Computed values

r2SCAN+rVV10 predicts that Cd2SiS4 (space group Fd-3m, cubic) has a net moment of 0.00 μB/formula unit.

r2SCAN meta-GGA predicts that NaSrGaF6 (space group P212121) has a net moment of 0.00 μB/formula unit.

r2SCAN+D3 gives V2CAs MAX phase a net moment of 0.00 μB/formula unit.

LAK gives IrTl2BiO8 (space group Cmmm, orthorhombic) (remark: another spin order may be lower) a net moment of 2.00 μB/formula unit.

r2SCAN meta-GGA predicts that Ni2Pt (space group P2/m, monoclinic) has a net moment of 2.09 μB/formula unit.

HSEsol predicts that In8Ga24BiP31 (space group R3m) has a net moment of 0.00 μB/formula unit.

r2SCAN meta-GGA predicts that TiW2Re (space group Immm) has a net moment of 0.00 μB/formula unit.

HSE06 hybrid DFT gives Ba2SmPaO6 (space group Fm-3m, cubic) (remark: another spin order may be lower) a net moment of 5.0 μB/formula unit.